Calculated properties

Formula & Space group & Case & Functional & Remark & Cleavage energy [J m⁻²] \\
\hline
1T-hafnium disulfide & - & 2D sheet, 4 monolayers & DFT-LDA & - & 0.2 \\
monoclinic As$_4$P$_3$I$_3$ & Cm & 2D sheet, 1L nanosheet & PET-OMat-S+D3(BJ) (machine-learned potential) & - & 0.4 \\
hexagonal ordered GaSe$_{0.5}$S$_{0.5}$ & P6$_3$mc & 2D sheet, 1L nanosheet & SevenNet-0+D3(BJ) (machine-learned potential) & - & 0.3 \\
rhombohedral SnHfO$_3$ & R$\bar{3}$ & 2D sheet, 2 monolayers & rev-vdW-DF2 & - & 0.2 \\
monoclinic ordered Hf$_{0.75}$Zr$_{0.25}$S$_{0.25}$Se$_{1.75}$ & Cm & 2D sheet, 2 monolayers & PET-MAD-S 1.6+D3(BJ) (machine-learned potential) & - & 0.3 \\
rhombohedral Sb$_2$SeTe$_2$ & R3m & 2D sheet, 1L nanosheet & MACE-MPA-0+D3(BJ) (machine-learned potential) & - & 0.5 \\
rhombohedral SbInSeTe$_2$ & R3m & 2D sheet, 2 monolayers & PBE+D3(BJ) & - & 0.5 \\
hexagonal ordered In$_{0.5}$Ga$_{0.5}$Te & P6$_3$mc & 2D sheet, 1L nanosheet & PBE+D3(BJ) & - & 0.3 \\
orthorhombic AuHO$_2$ & Pmn2$_1$ & 2D sheet, 3 monolayers & rVV10 & - & 0.5 \\
monoclinic Bi$_2$InSbTe$_6$ & Pm & 2D sheet, 1L nanosheet & PET-OMAD-S+D3(BJ) (machine-learned potential) & - & 0.8 \\
WMoS2Se2 & Cm & sheet, 2 layers & PBE+D3(BJ) & - & 0.6 \\
rhombohedral Hg$_3$B$_2$O$_6$ & R$\bar{3}$c & 2D sheet, 2 monolayers & PET-OMAD-S+D3(BJ) (machine-learned potential) & - & 0.6 \\
SnO & Pnma & sheet, 4 layers & rVV10 & - & 0.4 \\
YLuCl6 & C2 & sheet, 2 layers & r²SCAN+D3(BJ)-ATM & - & 0.1 \\
monoclinic ordered Zr$_{0.5}$Ti$_{0.5}$Se$_2$ & P2/m & 2D sheet, 3 monolayers & vdW-DF-C09 & doubtful: it includes the strain energy of another functional's geometry & 0.5 \\
monoclinic ordered WS$_{0.5}$Se$_{1.5}$ & P2/m & 2D sheet, 1L nanosheet & PBE+D3(BJ) & - & 0.6 \\